DFT results

We ran r2SCAN+U on MnTi2GeO6 (P1) and found that its magnetic moment per formula unit is 0.00 μB.
We ran r²SCAN on tetragonal U3Os3Sb4 (I-42d) and found that its magnetic moment per formula unit is 2.5 μB.
We ran r²SCAN on monoclinic Zr5O2 (C2/c) and found that its magnetic moment per formula unit is 0.00 μB.
We ran r²SCAN on LiCa3Ni8O16 (Pm) and found that its magnetic moment per formula unit is 7.0 μB.
When triclinic Ca2Mo3O8 (P-1) is calculated with r2SCAN+U (remark: the magnetic order is undecided), the magnetic moment per formula unit is 2.00 μB.
When tetragonal CrTiCN (P4mm) is calculated with r²SCAN (remark: another spin order may be lower), the magnetic moment per formula unit is 2.38 μB.
We ran r²SCAN on Ni4Pb3Si (P21/m) and found that its magnetic moment per formula unit is 0.00 μB.
When tetragonal Mn6RuPtO2 (P4/mmm) is calculated with GGA-PBE (remark: another spin order may be lower), the magnetic moment per formula unit is 19.36 μB.
We ran r²SCAN on rhombohedral Ta4C3 (R-3m) and found that its magnetic moment per formula unit is 0.00 μB.
We ran r2SCANh on cubic TlBa2TaO6 (Fm-3m) and found that its magnetic moment per formula unit is 0.00 μB.
When TiMn2Ga (Fm-3m) is calculated with OFR2 (remark: doubtful), the magnetic moment per formula unit is 2.96 μB.
We ran r²SCAN on tetragonal MnCuAl2 (I4/mmm) and found that its magnetic moment per formula unit is 0.00 μB.
We ran r²SCAN on orthorhombic Na2CrP2O8 (Pba2) (remark: another spin order may be lower) and found that its magnetic moment per formula unit is 2.00 μB.
We ran r2SCAN+rVV10 on tetragonal Cs2RuCl5F (I4mm) and found that its magnetic moment per formula unit is 0.00 μB.
We ran r2SCAN+rVV10 on monoclinic CaEuN2 (C2/m) and found that its magnetic moment per formula unit is 6.25 μB.
When Sr8RuMn3O16 (I4/mmm) is calculated with r²SCAN (remark: other calculations of this phase find no net moment), the magnetic moment per formula unit is 12.9 μB.